Calculated properties

Mg₃La₃Pt₂Ag (No. 189)
functional: GGA-PBEsol
formation enthalpy: -0.68 eV/atom

La₃AsS₃ (No. 11)
functional: PET-MAD-S 1.6 (machine-learned potential)
formation enthalpy: -2.30 eV/atom

monoclinic sodium aluminum fluoride
functional: PBE0
formation enthalpy: -3.28 eV/atom
experiment: formation enthalpy -3312.1 kJ/mol (monoclinic, 298 K)

Ag₂GeSeS₂ (No. 36)
functional: r²SCAN
formation enthalpy: -0.28 eV/atom

Hf₃Ni₂Au₃ (No. 189)
functional: r²SCAN
formation enthalpy: -0.58 eV/atom

Zr₃TiN₅ (No. 8)
functional: r²SCAN
formation enthalpy: -1.79 eV/atom

HfTiNb₂ (No. 216)
functional: GGA-PBEsol
formation enthalpy: 0.09 eV/atom

Ta₄CuSi (No. 97)
functional: r²SCAN
formation enthalpy: -0.37 eV/atom

Zr₂ZnC (No. 194)
functional: r²SCAN
formation enthalpy: -0.58 eV/atom

antimony(III) telluride (No. 109)
functional: GGA-PBEsol
formation enthalpy: 0.11 eV/atom
experiment: Sb2Te3 (rhombohedral, R-3m): formation enthalpy -0.117 eV/atom (298 K)

Cu2Al2SO3 (Cm)
functional: SevenNet-0 (machine-learned potential)
formation enthalpy: -1.62 eV/atom

Li₃ScTi₂Se₆ (No. 12)
functional: r²SCAN
formation enthalpy: -1.53 eV/atom

AgGa₆Al (No. 2)
functional: r²SCAN
formation enthalpy: 0.10 eV/atom

V₂Ta (No. 164)
functional: TM
formation enthalpy: 0.06 eV/atom

C₆H₁₂K₂MnN₈O₁₆ (No. 2)
functional: r²SCAN+U+rVV10
formation enthalpy: -0.73 eV/atom

Cs3Y3PuO8 (R-3m)
functional: r²SCAN+U
formation enthalpy: -3.08 eV/atom